First-principles data

We ran PBEsol+SOC on tetragonal PtSi (platinum silicide) (I4/mcm) and found that its SC transition temperature (mu star = 0.10) is 0.00 K and its SC transition temperature (mu star = 0.16) is 0.00 K.

We ran r2SCAN on Na2CdCl4 (Pbam) and found that its Fröhlich coupling constant α for electrons is 3.41, its stabilisation energy of the electron polaron is 96 meV, its conduction-band polaron mass is 0.91 m₀ and its mean LO phonon frequency ω_LO is 27 meV.

We ran r2SCAN+DMFT at 600 K with a fixed double counting on tetragonal Fe5Al4Si (iron aluminum silicide) (P4/mmm) (double counting: fixed, bands: r2scan, kelvin: 600) and found that its relative DMFT spectral weight of the magnetic ions at the poorer gap edge (taken as 0 for no gap or a gap set by a wide band) is 0.00 % and its mean long-time local moment on iron in dynamical mean-field theory is 0.85 Bohr magnetons.

We ran r2SCAN on cubic Ca3Co4Ge4 (calcium cobalt germanide) (I-43m) and found that its shear elastic modulus is 47.5 GPa, its Young's modulus is 119 GPa, its Poisson's ratio ν is 0.26, its crystal density is 5.58 g cm⁻³, its bulk modulus −V(∂P/∂V) is 81.8 GPa and its elastic anisotropy index Aᵁ is 0.08.

We ran r2SCAN+rVV10 on tetragonal CsBaPaS4 (cesium barium protactinium sulfide) (I4mm) and found that its magnitude of the Ba quadrupole coupling constant is 28.6 MHz, its highest-frequency Ba NQR line is 14.3 MHz, its main component V_zz of the EFG tensor at Pa is -18.0 ×10²¹ V/m² and its electric field gradient asymmetry η at the protactinium nucleus is 0.00.

When Ba4IrI2Br (P2/m) is calculated with r2SCAN+rVV10, the volume is 39.5 Å3/atom.

We ran r2SCAN+rVV10 on tetragonal CuGe2Te4 (P-42m) and found that its nearest-neighbour bond length d(Cu–Te) is 2.54 Å and its nearest-neighbour bond length d(Ge–Te) is 2.69 Å.

When monoclinic RbPuBr6 (rubidium plutonium bromide) (C2/m) is calculated with r2SCAN+rVV10 shifted to the HSE06 gap, the static index of refraction (electronic only) is 2.26, the electronic contribution to the dielectric constant is 5.12, the refractive index at 589 nm is 2.43, the birefringence in the long-wavelength limit is 0.110, the birefringence value (Δn) at λ = 589 nm is 0.113 and the E_onset (direct absorption, α = 1/μm) is 1.13 eV.

We ran r2SCAN+rVV10 on monoclinic Tl3CrSe3 (thallium chromium selenide) (P2_1/m) and found that its conduction-band density-of-states effective mass is 0.44 m₀, its electron effective density of states (Nc) at 300 K is 7.3e+18 per cm³, its energy of the next same-spin conduction band above the lowest conduction band is 0.00 eV, its effective mass of a hole (m*_h) is 0.35 m₀, its valence-band density-of-states effective mass is 0.76 m₀ and its effective DOS N_v (T = 300 K) is 1.7e+19 per cm³.

When maricite NaFePO4 is calculated with r2SCAN+U, the nearest-neighbour bond length d(P–O) is 1.53 Å, the nearest-neighbour bond length d(Fe–O) is 2.09 Å and the nearest-neighbour bond length d(Na–O) is 2.30 Å.

When electrons in LiSrBS3 (Pnma) is calculated with HSE06+SOC, the thermopower at 300 K for a doping level of 1e+18 cm⁻³ is -510 uV/K, the thermopower at 300 K for a doping level of 1e+19 cm⁻³ is -314 uV/K, the thermopower at 300 K for a doping level of 1e+20 cm⁻³ is -140 uV/K and the thermopower at 300 K for a doping level of 1e+21 cm⁻³ is -51 uV/K.

We ran r2SCAN on monoclinic Ta32N3 (tantalum nitride) (P2/m) and found that its electronic density of states at the Fermi level N(E_F) is 0.86 per eV per atom.

We ran r2SCAN on rhombohedral Li2BaMg2Ge2 (lithium barium magnesium germanide) (R-3m) and found that its mean Bader effective charge Q_B of Li is 0.85 e, its mean Bader effective charge Q_B of Ba is 1.23 e, its mean Bader effective charge Q_B of Mg is 1.46 e and its mean Bader effective charge Q_B of Ge is -2.92 e.

When tetragonal Ti5NbZn4 intermetallic (P4/mmm) is calculated with r2SCAN, the K_0 is 115 GPa.

We ran r2SCAN on tetragonal Y2MgZn2 intermetallic (P4/mbm) and found that its 11 component of the elastic stiffness tensor in Voigt notation is 94.5 GPa, its 12 component of the elastic stiffness tensor in Voigt notation is 38.7 GPa, its 13 component of the elastic stiffness tensor in Voigt notation is 51.8 GPa, its 33 component of the elastic stiffness tensor in Voigt notation is 75.2 GPa, its 44 component of the elastic stiffness tensor in Voigt notation is 50.9 GPa and its 66 component of the elastic stiffness tensor in Voigt notation is 35.6 GPa.

When BiSb2 (Cm) is calculated with r2SCAN+rVV10, the free-carrier plasma frequency is 1.00 eV, the Fermi velocity v_F (rms) is 5.20 ×10⁵ m/s, the product of electrical resistivity ρ and carrier mean free path λ is 271 ×10⁻¹⁶ Ω m², the minimum plasma frequency is 0.88 eV, the maximum plasma frequency is 1.15 eV and the ρ × λ (best axis) is 204 ×10⁻¹⁶ Ω m².